Computed values

Calculations on Cs2AgSbCl6 double perovskite (Fm-3m) with revPBE+D3 yield a unit-cell volume (Z = 4) of 1246 Å³.
Calculations on MoPt5Cu4 (P4/mmm) with r²SCAN+D3(BJ)-ATM yield a unit-cell volume of 137.1 Å³ and a number of atoms in the cell of 10.
Calculations on Ca2Al3Si (P6/mmm) with DFT-r2SCAN yield a unit-cell volume of 286.0 Å³ and a number of atoms in the cell of 12.
Calculations on ScGeTe4 (Cmc21) with r²SCAN+rVV10 yield a unit-cell volume (24 atoms) of 715.3 Å³.
With DFT-r2SCAN, we obtain for NiZn3 (Fm-3m) a unit-cell volume (Z = 4) of 201.1 Å³.
With DFT (LDA), we obtain for Si4C3Ge (P-43m) a unit-cell volume (8 atoms) of 98.10 Å³.
With DFT-r2SCAN, we obtain for Sr16W8O39S (P1) a unit-cell volume (64 atoms) of 919.0 Å³.
With DFT-r2SCAN, we obtain for HfFe2P2 (I4/mmm) a unit-cell volume (10 atoms) of 124.0 Å³.